First-principles data

Fm-3m YP(100) on Cmcm Ta3N5(001) by r²SCAN+rVV10 → minimum atom–atom distance between film and substrate 2.44 Å, interface dipole barrier 0.16 eV
K<sub>2</sub>Cd<sub>3</sub>O<sub>4</sub> in C2/c by r2SCAN → ⟨V<sub>Bader</sub>⟩(K) 19.3 Å³, ⟨V<sub>Bader</sub>⟩(Cd) 17.8 Å³, ⟨V<sub>Bader</sub>⟩(O) 15.8 Å³
RbScSe<sub>2</sub> in P6<sub>3</sub>/mmc by r²SCAN+rVV10 → valence-band hole effective mass within the ab plane 0.47 m0
AlVMoO<sub>7</sub> in Pnma by r²SCAN shifted to the HSE06 gap → long-wavelength limit of the optical refractive index n<sub>∞</sub> 1.95, high-frequency relative permittivity 3.80, refractive index at 589 nm 2.00, Δn(λ → ∞) 0.057, refractive-index anisotropy at 589 nm 0.073, V<sub>d</sub> 25